Within DFT-PBEsol, zinc-blende boron monophosphide (F$\bar{4}$3m) is found to have a unit-cell volume of 92.50 Å³ and a number of atoms in the cell of 8. Within DFT-PBEsol, Ge$_9$SnSi$_2$ (Cm) is found to have a unit cell volume (Z = 2) of 558.0 Å³. SiF$_3$ (C2/m) was studied in r²SCAN+D4, where its conventional cell volume equals 234.9 Å³, its number of formula units Z equals 4 and its volume per atom equals 14.68 Å³. bcc wolfram was studied in B3LYP, where its unit cell volume equals 32.66 Å³ and its number of atoms in the cell equals 2. Within hybrid DFT (HSE06), Ba$_2$HfSnO$_6$ (P4/mmm) is found to have a unit-cell volume of 142.6 Å³ and a number of atoms in the cell of 10. BaCdN$_2$C$_2$S$_2$Cl$_2$ (Pm) was studied in SevenNet-l3i5 (machine-learned potential), where its cell volume equals 255.9 Å³ and its number of formula units Z equals 1. Within r²SCAN+rVV10, Na$_5$Li$_2$P$_5$O$_{16}$ (C2/c) is found to have a cell volume V of 1373 Å³ and a number of formula units Z of 4. Within DFT (r2SCAN), Hf$_5$Al$_3$N (P6$_3$/mcm) is found to have a conventional cell volume (Z = 2) of 317.3 Å³. HfTiN2 (Pmmn) was studied in DFT-PBE, where its unit-cell volume equals 85.53 Å³, its number of formula units Z equals 2 and its volume per atom equals 10.69 Å³. PbSiO$_3$ (lead(II) metasilicate) (Pm$\bar{3}$m) was studied in vdW-DF, where its unit cell volume equals 54.96 Å³ and its number of atoms in the cell equals 5. Within DFT-PBEsol, RuCo$_3$ (R$\bar{3}$m) is found to have a cell volume V (hexagonal axes, 12 atoms) of 134.8 Å³. Within PET-OMat-S (machine-learned potential), TiVO$_4$ (P2$_1$/c) is found to have a volume of the unit cell of 126.0 Å³ and a number of atoms in the cell of 12. Within RPBE, AlInN$_2$ (P3m1) is found to have a volume of the conventional unit cell of 53.78 Å³ and a number of formula units Z of 1. Hf$_3$Se$_5$ (P31m) was studied in r²SCAN+rVV10, where its unit cell volume equals 216.9 Å³, its number of formula units Z equals 1 and its volume per atom equals 27.11 Å³. trippkeite (copper(II) metaarsenite) was studied in DFT-PBEsol, where its cell volume V (Z = 4) equals 415.7 Å³. Within DFT (LDA), ScInGaAlAs$_4$ (Pm) is found to have a unit-cell volume (Z = 1) of 197.9 Å³ and a volume per atom of 24.74 Å³. Within DFT (r2SCAN), In4GaAs5 (Cm) is found to have a volume of the unit cell of 547.6 Å³ and a number of formula units Z of 2. Cu2SnSiAs4 (I-42m) was studied in HISS, where its cell volume equals 348.8 Å³ and its number of formula units Z equals 2. BeZnSe2 (P3m1) was studied in PET-OMat-S (machine-learned potential), where its cell volume V (4 atoms) equals 81.80 Å³ and its volume per atom equals 20.45 Å³. AlHfZn$_4$ (P6/mmm) was studied in DFT-PBEsol, where its unit cell volume (Z = 1) equals 92.35 Å³. Within r²SCAN+SOC, BaCuInSn$_2$ (Imm2) is found to have a unit cell volume (Z = 2) of 266.3 Å³. sinoite (disilicon dinitride oxide) was studied in PET-OMat-S (machine-learned potential), where its unit cell volume equals 243.0 Å³ and its number of atoms in the cell equals 20. Within DFT-PBEsol, Mg$_2$NbSb$_3$ (Cmcm) is found to have a unit cell volume of 566.6 Å³, a number of atoms in the cell of 24 and a volume per atom of 23.61 Å³. Within r²SCAN+U+rVV10, CaV2O5 (Pmmn) is found to have a conventional cell volume of 196.0 Å³ and a number of formula units Z of 2. AlSnS$_2$ (R$\bar{3}$m) was studied in DFT (r2SCAN), where its unit-cell volume (hexagonal axes, Z = 3) equals 254.0 Å³ and its volume per atom equals 21.17 Å³. Within r²SCAN+rVV10, TlAsSe₂ (Cc, no. 9) is found to have a unit cell volume of 457.8 Å³ and a number of formula units Z of 4. LiRhZnSb (F-43m) was studied in DFT (r2SCAN), where its cell volume (Z = 4) equals 246.1 Å³. Within DFT (r2SCAN), BaSrPd$_3$P$_3$ (Immm) is found to have a unit cell volume of 637.8 Å³ and a number of atoms in the cell of 32. Nb$_2$MoSiGe$_5$ (C2) was studied in DFT (r2SCAN), where its volume of the unit cell (18 atoms) equals 279.3 Å³. Within DFT (r2SCAN), Zn$_2$Al$_2$Sn (I4/mmm) is found to have a cell volume V of 185.2 Å³, a number of formula units Z of 2 and a volume per atom of 18.52 Å³. ordered In$_{0.5}$Ga$_{0.5}$Te$_{0.5}$Se$_{0.5}$ (P$\bar{6}$m2) was studied in hybrid DFT (HSE06), where its unit cell volume equals 263.2 Å³, its number of atoms in the cell equals 8 and its volume per atom equals 32.90 Å³. Within r²SCAN+rVV10, KHCO$_3$ (potassium acid carbonate) (P$\bar{1}$) is found to have a conventional cell volume (Z = 2) of 145.7 Å³.